formula, space group, functional, remark, result
CsDyZnTe₃, #63, PBEsol, -, cell volume 837.1 Å³; number of atoms in the cell 24
AgSnGaF₆, #143, rev-vdW-DF2, -, conventional cell volume 123.8 Å³; number of formula units Z 1; volume per atom 13.75 Å³
Sc₄RhCo₂Zn, #166, HSE06, "doubtful: a missing or small moment may come from starting with too little spin, or none", "unit cell volume (hexagonal axes, Z = 3) 388.8 Å³"
NaMgP, P-6m2, PBEsol, -, volume of the unit cell 71.02 Å³; number of formula units Z 1